KLiTe (P4/nmm) by r2SCAN, quasi-harmonic to first order, at constant pressure, with the electrons' part, if any -> heat capacity at constant pressure at 300 K (r2SCAN) 73.2 J/(mol K)
monoclinic GaCoCe (C2/m) by r²SCAN -> E$_{hull}$ 0.0 meV atom⁻¹, E$_{coh}$ 4.37 eV per atom, DOS(E$_F$) 0.64 per eV per atom, Sommerfeld parameter γ from the bare DOS at E$_F$ 4.50 mJ/(mol K²), D$_{calc}$ 8.20 g cm⁻³
orthorhombic InAsO$_4$ (Pnma) by r²SCAN -> vibrational entropy at 50 K 9.6 J/(mol K), vibrational entropy at 100 K 32.4 J/(mol K), vibrational entropy at 200 K 79.2 J/(mol K), vibrational entropy at 298 K 118.8 J/(mol K), vibrational entropy at 600 K 205.2 J/(mol K), vibrational entropy at 1000 K 277.2 J/(mol K)
monoclinic Ge$_2$MoO$_7$ (P2$_1$/c) by PET-MAD, harmonic, at constant volume, on a structure that the potential relaxed and DFT didn't -> MLIP harmonic C$_V$(298 K) 177 J/(mol K)
monoclinic Pt$_4$Y$_3$Si$_2$ (C2/m) by r²SCAN -> E$_{hull}$ 32 meV atom⁻¹, E$_{coh}$ 6.21 eV per atom, DOS(E$_F$) 0.43 per eV per atom, Sommerfeld parameter γ from the bare DOS at E$_F$ 9.09 mJ/(mol K²), D$_{calc}$ 10.53 g cm⁻³, formation energy per atom including spin-orbit coupling -1.259 eV per atom
Ti$_{0.58}$Ca$_{0.24}$La$_{0.12}$W$_{0.06}$ metallic glass by r²SCAN (remark: a learned potential made the glass; the alloy has partly unmixed) -> vibrational entropy at 300 K 4.57 k_B per atom, phonon zero-point energy 27.4 meV atom⁻¹
orthorhombic Sn$_4$PtY (Cmcm) by r²SCAN -> E$_{hull}$ 130 meV atom⁻¹, E$_{coh}$ 4.27 eV per atom, DOS(E$_F$) 0.44 per eV per atom, Sommerfeld parameter γ from the bare DOS at E$_F$ 6.18 mJ/(mol K²), D$_{calc}$ 8.51 g cm⁻³, formation energy per atom including spin-orbit coupling -0.450 eV per atom
ilmenite-type MnGeO$_3$ (R-3) by r2SCAN+U -> C$_V$ at 50 K 10.0 J/(mol K), C$_V$ at 100 K 33.0 J/(mol K), C$_V$ at 200 K 71.5 J/(mol K), C$_V$ at 298 K 93.0 J/(mol K), C$_V$ at 600 K 115.0 J/(mol K), C$_V$ at 1000 K 121.0 J/(mol K)
MnTaSe4 (C2/m) by r2SCAN+rVV10 -> E$_{hull}$ 24 meV atom⁻¹, E$_{coh}$ 4.56 eV per atom, DOS(E$_F$) 0.29 per eV per atom, Sommerfeld parameter γ from the bare DOS at E$_F$ 4.14 mJ/(mol K²), D$_{calc}$ 6.80 g cm⁻³, formation energy per atom including spin-orbit coupling -0.794 eV per atom
Ir2Co2RhAl5 (C2/m) by PBEsol+DMFT -> electronic specific heat coefficient 14.04 mJ/(mol K²)
Mg5Pd4Sn (P4/mmm) by r²SCAN -> E$_{hull}$ 23 meV atom⁻¹, E$_{coh}$ 3.42 eV per atom, DOS(E$_F$) 0.33 per eV per atom, Sommerfeld parameter γ from the bare DOS at E$_F$ 7.9 mJ/(mol K²), D$_{calc}$ 6.42 g cm⁻³, formation energy per atom including spin-orbit coupling -0.598 eV per atom
orthorhombic Ir$_3$CoFe$_2$ (Cmmm) by r²SCAN -> E$_{hull}$ 79 meV atom⁻¹, E$_{coh}$ 5.97 eV per atom, DOS(E$_F$) 0.40 per eV per atom, Sommerfeld parameter γ from the bare DOS at E$_F$ 5.70 mJ/(mol K²), D$_{calc}$ 15.65 g cm⁻³, formation energy per atom including spin-orbit coupling -0.060 eV per atom